DFT results

* La2TcPt3Si4 (space group P-4m2): r2SCAN energy above hull 0.0 meV/atom, cohesive energy 6.10 eV/atom, states at Fermi level 0.33 per eV per atom, unenhanced Sommerfeld coefficient 7.8 mJ/(mol K²), density 9.82 g/cm³, formation energy with spin-orbit coupling -1.109 eV/atom
* Cs2Sn2Sb2Te (space group C2/m): r2SCAN+rVV10 energy above hull 103 meV/atom, cohesive energy 2.85 eV/atom, states at Fermi level 0.26 per eV per atom, unenhanced Sommerfeld coefficient 4.27 mJ/(mol K²), density 4.75 g/cm³, formation energy with spin-orbit coupling -0.479 eV/atom
* Tm6Ni2Ga (space group Immm): r2SCAN energy above hull 0.0 meV/atom, states at Fermi level 0.74 per eV per atom, unenhanced Sommerfeld coefficient 15.75 mJ/(mol K²), density 9.62 g/cm³
* Sr5Ag2In (space group I4/mcm): r2SCAN energy above hull 0.0 meV/atom, cohesive energy 2.47 eV/atom, states at Fermi level 0.63 per eV per atom, unenhanced Sommerfeld coefficient 11.92 mJ/(mol K²), density 4.35 g/cm³